Computed values

Rb2Si2S5 (space group C2/c)
functional: r2SCAN+rVV10
rigidity modulus: 8.3 GPa
E: 21.7 GPa
Poisson's coefficient ν: 0.30
ρ: 2.62 g/cm3
bulk modulus: 17.3 GPa
Ranganathan–Ostoja-Starzewski anisotropy index: 0.51